With MACE-MPA-0 (machine-learned potential), we obtain for FeCoNi2 (P4/mmm, tetragonal) (ε_biax = -2% in the (001) plane) a strain energy E_s of 9.553 meV/atom and an avg. in-plane stress (+ = tension) of -7.189 GPa.
Calculations on 2H-tin(IV) sulfide (P-3m1, trigonal) ((0001)-plane biaxial strain: -4.5%, cell clamped out of plane) with PET-MAD-S 1.6+D3(BJ) (machine-learned potential) yield a strain energy E_s of 55.69 meV/atom and an avg. in-plane stress (+ = tension) of -9.502 GPa.
With SG4, we obtain for Ba3Sn5 (Cmcm, orthorhombic) (ε_biax = +1% in the (001) plane) a strain energy E_s of 1.363 meV/atom and an avg. in-plane stress (+ = tension) of 0.725 GPa.
With HSE06+D3(BJ), we obtain for Zr3Se2Te4 (P-3m1, trigonal) (ε_biax = -2.25% in the (0001) plane) (remark: doubtful) a strain energy E_s of 8.695 meV/atom.
Calculations on stannite Cu2HgGeS4 (I-42m) (+1% uniaxial strain along [100]) with PBEsol+SOC yield a strain energy E_s of 0.307 meV/atom and a uniaxial stress (tension positive) of 0.508 GPa.
Calculations on tetragonal hafnium dioxide (ε_biax = +1.2% in the (100) plane) with rev-vdW-DF2 yield a strain energy E_s of 2.411 meV/atom and an avg. in-plane stress (+ = tension) of 3.334 GPa.
With PET-MAD-S 1.6 (machine-learned potential), we obtain for B2 HfRu (-1.5% strain applied along the [111] axis) a strain energy E_s of 2.322 meV/atom and a uniaxial stress (tension positive) of -2.862 GPa.
Calculations on B2NP (Pmn2_1, orthorhombic) (applied [100]–[010] shear of +1.8%) with r²SCAN yield a strain energy E_s of 1.858 meV/atom and a shear stress of 3.816 GPa.
With PET-OMat-S (machine-learned potential), we obtain for ScGaAl2N4 (Pmm2, orthorhombic) (ε_biax = +1.5% in the (001) plane) a strain energy E_s of 3.252 meV/atom and an avg. in-plane stress (+ = tension) of 2.865 GPa.
With MACE-MPA-0 (machine-learned potential), we obtain for ordered GaAs0.5Sb0.5 (R3m, rhombohedral) (ε_biax = +2% in the (10-10) plane) a strain energy E_s of 6.326 meV/atom and an avg. in-plane stress (+ = tension) of 1.863 GPa.
Calculations on Al4PAsSb2 (R3m) (+3.6% shear strain between [1-100] and [11-20]) with optB88-vdW yield a strain energy E_s of 4.068 meV/atom and a shear stress of 1.389 GPa.
With PBEsol, we obtain for wurtzite zinc telluride ((10-10)-plane biaxial strain: +1.5%, cell clamped out of plane) a strain energy E_s of 4.494 meV/atom and an avg. in-plane stress (+ = tension) of 1.663 GPa.
Calculations on K2NaYCl6 (R-3, rhombohedral) (ε_biax = +1.5% in the (0001) plane) with SevenNet-0 (machine-learned potential) yield a strain energy E_s of 1.239 meV/atom and an avg. in-plane stress (+ = tension) of 0.430 GPa.
Calculations on Tl2BaSn2Te4 (C2/m, monoclinic) (+3% strain applied along the [010] axis) with r²SCAN yield a strain energy E_s of 3.842 meV/atom and a uniaxial stress (tension positive) of 1.081 GPa.
With SevenNet-l3i5 (machine-learned potential), we obtain for MgPt2In (I4/mmm) (+3% biaxial strain in the (001) plane) a strain energy E_s of 10.67 meV/atom and an avg. in-plane stress (+ = tension) of 2.967 GPa.
Calculations on ordered In0.25Al0.75As (P-43m, cubic) (+1.6% axial strain along [001] at fixed cross-section) with PET-MAD-S 1.6 (machine-learned potential) yield a strain energy E_s of 1.959 meV/atom and a uniaxial stress (tension positive) of 1.561 GPa.